Simulation summary

FrLiZnTe2 (I-4m2, no. 119)
functional: HSE06
calculated bandgap: 2.3 eV

CaS3O10 (P2_1/c, no. 14), hole transport
functional: HSE06 with spin–orbit coupling
remark: The holes are so heavy that they may hop rather than move in bands, which the calculation assumes
maximum power factor divided by relaxation time at 300 K: 3.3 ×10¹⁰ W/(m K² s)
maximum power factor divided by relaxation time at 600 K: 3.2 ×10¹⁰ W/(m K² s)
maximum power factor divided by relaxation time at 900 K: 3.0 ×10¹⁰ W/(m K² s)

Ca2ScZrO6 (P2_1/c, no. 14)
functional: r²SCAN
d ln M/d ln V: 0.25
bulk modulus: 146 GPa

Ti2CSb (P63/mmc)
functional: mBEEF
electronic density of states near the Fermi level (within about 0.2 eV): 0.629 states/eV per atom

Ti3PtC2 (P6_3/mmc, no. 194), rich: C
functional: PBEsol
surface energy of the easiest face's energetically favored termination at the upper limit of the C chemical potential: 1.75 J/m2
C-rich-limit work function ϕ of the energetically favoured termination of the easiest-to-form face: 4.44 eV

ZrAs (P6_3/mmc, no. 194), NiAs-type input structure
functional: PBEsol
calculated bandgap: 0.0 eV

Ba2Ga3Al6 (P-62m, no. 189)
functional: r²SCAN
free-carrier plasma frequency: 3.39 eV
square root of the mean-square Fermi velocity: 5.85 ×10⁵ m/s
ρλ: 26.1 ×10⁻¹⁶ Ω m²
minimum plasma frequency: 3.32 eV
maximum plasma energy ħω_p: 3.53 eV
ρ × λ (best axis): 23.4 ×10⁻¹⁶ Ω m²

TiRhPtAl (I-4m2, no. 119)
functional: r²SCAN
V/N: 14 A^3/atom

LaMg2In (F-43m, no. 216)
functional: r²SCAN
bulk modulus B: 45 GPa

ordered Zr0.5Ti0.5O2 (P2/c, no. 13), Al substituting for Ti (Al_Ti)
functional: HSE06
remark: further charges may be stable
E(−1/+1) - E_VBM: 1.05 eV
E_CBM - E(−1/+1): 3.70 eV

CoV2Se4 (C2/m, no. 12), (40-1) slab, terminated by Co0.5Se0.5 (out of CoSe2), with half a plane of V, half a plane of Se, half a plane of Se, half a plane of V, Co0.5Se1.5 (out of CoSe2) and V beneath
functional: r²SCAN
vacuum work function: 4.7 eV

β-cristobalite SiO2 (I-42d, no. 122), (001) biaxial strain, ε = +0.8%
functional: HSE06+BSE
binding energy of the first direct exciton: 1.386 eV
refractive index n at 589 nm with electron-hole interaction: 1.546
experiment: unstrained SiO2 (quartz, P3121): refractive index = 1.544 (optical frequencies); unstrained SiO2 (α-quartz, P3121): exciton binding energy = 0.6 eV (single crystal, approximate, absorption edge minus first exciton peak)